{"formula": "tetragonal GaCu2", "sg": "I4/mmm", "case": "at the lattice parameters of ScCu2", "xc": "PET-MAD-S 1.6 (machine-learned potential)", "single-crystal elastic constant C11 [GPa]": 48.87, "single-crystal elastic constant C12 [GPa]": 48.97, "single-crystal elastic constant C13 [GPa]": 47.56, "single-crystal elastic constant C33 [GPa]": 87.62, "single-crystal elastic constant C44 [GPa]": 40.18}